First-principles data

| crystal | space group | method | result |
|---|---|---|---|
| PtZr₆As₂ | P-62m | r²SCAN | electrons per atom (filled shells, Zr 4d) 3.1; band centre from the Fermi level (filled shells, Zr 4d) -1.85 eV; electrons per atom (filled shells, Pt 5d) 8.7; band centre from the Fermi level (filled shells, Pt 5d) -4.47 eV; electrons per atom (filled shells, As 4s) 1.5; band centre from the Fermi level (filled shells, As 4s) -11.63 eV |
| BiK₂CsCl₆ | C2/c | r2SCAN+rVV10 | electrons per atom (filled shells, Cs 5p) 6.0; band centre from the valence band top (filled shells, Cs 5p) -6.37 eV; electrons per atom (filled shells, K 3p) 6.0; band centre from the valence band top (filled shells, K 3p) -11.92 eV; electrons per atom (filled shells, Bi 6s) 2.0; band centre from the valence band top (filled shells, Bi 6s) -8.71 eV |
| MgHf2CoIr2Al2 | P-4m2 | r²SCAN | electrons per atom (filled shells, Al 3p) 2.6; band centre from the Fermi level (filled shells, Al 3p) -3.38 eV |
| PdTi₂P₂ | P6₃/mmc | r²SCAN | electrons per atom (filled shells, Ti 3d) 3.0; band centre from the Fermi level (filled shells, Ti 3d) -2.33 eV; electrons per atom (filled shells, Pd 4d) 9.0; band centre from the Fermi level (filled shells, Pd 4d) -4.91 eV; electrons per atom (filled shells, P 3p) 3.9; band centre from the Fermi level (filled shells, P 3p) -4.43 eV |
| Zn₃La₇N₂ | Cmmm | r²SCAN | electrons per atom (filled shells, N 2p) 3.9; band centre from the Fermi level (filled shells, N 2p) -3.16 eV |
| SnAuCsSe₃ | C2/m | r2SCAN+rVV10 | electrons per atom (filled shells, Cs 5p) 6.0; band centre from the valence band top (filled shells, Cs 5p) -8.09 eV; electrons per atom (filled shells, Au 5d) 9.6; band centre from the valence band top (filled shells, Au 5d) -2.96 eV; electrons per atom (filled shells, Sn 5s) 1.3; band centre from the valence band top (filled shells, Sn 5s) -7.87 eV |
| IrGe13Si17P | Pm | r²SCAN | electrons per atom (filled shells, Ir 5d) 8.1; band centre from the Fermi level (filled shells, Ir 5d) -3.08 eV; electrons per atom (filled shells, Ge 4s) 1.3; band centre from the Fermi level (filled shells, Ge 4s) -9.49 eV; electrons per atom (filled shells, Ge 4p) 2.7; band centre from the Fermi level (filled shells, Ge 4p) -3.92 eV |
| GaSrSbO | P6₃mc | r²SCAN | electrons per atom (filled shells, Sb 5p) 3.9; band centre from the valence band top (filled shells, Sb 5p) -2.36 eV; electrons per atom (filled shells, O 2p) 5.2; band centre from the valence band top (filled shells, O 2p) -3.68 eV |
| ZnAu₃Ba₂Sb₄ | P-4m2 | r2SCAN+rVV10 | electrons per atom (filled shells, Sb 5s) 1.8; band centre from the Fermi level (filled shells, Sb 5s) -9.61 eV; electrons per atom (filled shells, Sb 5p) 4.0; band centre from the Fermi level (filled shells, Sb 5p) -3.28 eV |
| Ru₄MgY₅ | P4/mmm | r²SCAN | electrons per atom (filled shells, Y 4d) 2.1; band centre from the Fermi level (filled shells, Y 4d) -1.79 eV; electrons per atom (filled shells, Ru 4d) 7.5; band centre from the Fermi level (filled shells, Ru 4d) -1.55 eV |
| SrMn3(P2O7)2 | P21/c | r2SCAN+U | electrons per atom (filled shells, Mn 3d) 5.2; band centre from the valence band top (filled shells, Mn 3d) -2.09 eV; electrons per atom (filled shells, P 3p) 1.1; band centre from the valence band top (filled shells, P 3p) -6.52 eV; electrons per atom (filled shells, O 2p) 5.1; band centre from the valence band top (filled shells, O 2p) -4.20 eV |
| C₂₁H₁₆NOP | P-1 | r2SCAN+rVV10 | electrons per atom (filled shells, O 2p) 4.7; band centre from the valence band top (filled shells, O 2p) -3.30 eV; electrons per atom (filled shells, N 2p) 3.7; band centre from the valence band top (filled shells, N 2p) -6.43 eV |
| ZrFeSi2 | Cmce | r²SCAN | electrons per atom (filled shells, Zr 4d) 3.3; band centre from the Fermi level (filled shells, Zr 4d) -2.76 eV; electrons per atom (filled shells, Fe 3d) 6.9; band centre from the Fermi level (filled shells, Fe 3d) -2.50 eV; electrons per atom (filled shells, Si 3p) 2.9; band centre from the Fermi level (filled shells, Si 3p) -3.98 eV |
| IrRhNiZr | Pmmm | r²SCAN | electrons per atom (filled shells, Zr 4d) 3.0; band centre from the Fermi level (filled shells, Zr 4d) -3.10 eV; electrons per atom (filled shells, Ni 3d) 8.8; band centre from the Fermi level (filled shells, Ni 3d) -1.82 eV; electrons per atom (filled shells, Rh 4d) 8.3; band centre from the Fermi level (filled shells, Rh 4d) -2.75 eV |
| MoNbB₃ | Cmcm | r²SCAN | electrons per atom (filled shells, Nb 4d) 4.1; band centre from the Fermi level (filled shells, Nb 4d) -4.55 eV; electrons per atom (filled shells, Mo 4d) 5.1; band centre from the Fermi level (filled shells, Mo 4d) -3.75 eV; electrons per atom (filled shells, B 2p) 2.4; band centre from the Fermi level (filled shells, B 2p) -5.85 eV |
| RbUBS4 | P21/m | r²SCAN | electrons per atom (filled shells, S 3p) 4.5; band centre from the valence band top (filled shells, S 3p) -2.83 eV |
| AuLi₃Na₂O₄ | C2/m | r²SCAN | electrons per atom (filled shells, Au 5d) 8.8; band centre from the valence band top (filled shells, Au 5d) -4.11 eV; electrons per atom (filled shells, O 2p) 5.2; band centre from the valence band top (filled shells, O 2p) -1.95 eV |
| ordered Mg₀.₅Zn₂.₅Pd | Pbam | r²SCAN | electrons per atom (filled shells, Pd 4d) 9.6; band centre from the Fermi level (filled shells, Pd 4d) -3.53 eV; electrons per atom (filled shells, Zn 3d) 10; band centre from the Fermi level (filled shells, Zn 3d) -7.78 eV |
| NaMn(SCN)₃·3H₂O | P-3 | r2SCAN+rVV10 | electrons per atom (filled shells, Mn 3d) 5.2; band centre from the valence band top (filled shells, Mn 3d) -1.94 eV; electrons per atom (filled shells, C 2p) 2.1; band centre from the valence band top (filled shells, C 2p) -4.78 eV; electrons per atom (filled shells, O 2p) 5.0; band centre from the valence band top (filled shells, O 2p) -5.24 eV |
| CuRh₂ | C2/m | r²SCAN | electrons per atom (filled shells, Rh 4d) 8.2; band centre from the Fermi level (filled shells, Rh 4d) -2.95 eV; electrons per atom (filled shells, Cu 3d) 9.7; band centre from the Fermi level (filled shells, Cu 3d) -2.64 eV |
| Sn₂Cu₂ScY | P3m1 | r²SCAN | electrons per atom (filled shells, Y 4d) 2.3; band centre from the Fermi level (filled shells, Y 4d) -2.61 eV; electrons per atom (filled shells, Sc 3d) 1.9; band centre from the Fermi level (filled shells, Sc 3d) -2.20 eV; electrons per atom (filled shells, Cu 3d) 9.7; band centre from the Fermi level (filled shells, Cu 3d) -3.54 eV |
| Mg₄Ba₉N | I4/m | r²SCAN | electrons per atom (filled shells, Ba 5p) 6.0; band centre from the Fermi level (filled shells, Ba 5p) -14.42 eV; electrons per atom (filled shells, N 2p) 4.8; band centre from the Fermi level (filled shells, N 2p) -1.89 eV |
| PdLa₂Ge | Amm2 | r²SCAN | electrons per atom (filled shells, Ge 4s) 1.4; band centre from the Fermi level (filled shells, Ge 4s) -8.05 eV; electrons per atom (filled shells, Ge 4p) 3.0; band centre from the Fermi level (filled shells, Ge 4p) -1.74 eV |
| Zr₂AmF₁₂ | C2/m | r²SCAN | electrons per atom (filled shells, F 2p) 5.5; band centre from the valence band top (filled shells, F 2p) -2.57 eV |